Ca-La-Sn compound CaLa9Sn2 (P4/mmm)
functional: DFT-r2SCAN
formation energy relative to the convex hull: 52 meV atom⁻¹
E_coh per atom: 3.99 eV/atom
D(EF): 1.18 per eV per atom
unrenormalised electronic heat capacity coefficient: 33.4 mJ/(mol K²)
D_calc: 6.14 g/cm3
ΔHf (incl. SOC): -0.324 eV/atom

La5Cu2Ga3Al15 (I4mm)
functional: DFT-r2SCAN
formation energy relative to the convex hull: 7 meV atom⁻¹
E_coh per atom: 4.08 eV/atom
D(EF): 0.47 per eV per atom
unrenormalised electronic heat capacity coefficient: 27.8 mJ/(mol K²)
D_calc: 4.71 g/cm3